Calculated properties

compound, space group, functional, result
Hg2SiF6, P-1, HSE, calculated least direct gap 4.10 eV; calculated band gap with spin-orbit coupling 4.09 eV; calculated least direct gap with spin-orbit coupling 4.09 eV
RbCaVBr6, P312, HSE, calculated least direct gap 2.75 eV